TiMnRhGe (F-43m) was studied in DFT-HSE06, where its average volume per atom equals 13.0 Å3/atom.
Within r2SCAN+rVV10, tetragonal Fe2Ba4S4I5 (No. 87) is found to have a Fe-projected spin moment magnitude from a calculation with spin-orbit coupling of 3.20 μB.
Within DFT-r2SCAN, orthorhombic WNbBa2N5 (No. 36) is found to have a formation enthalpy of -1.03 eV atom⁻¹.
Within DFT-r2SCAN, NdYSc2O6 (P42mc) is found to have a formation enthalpy of -3.79 eV atom⁻¹.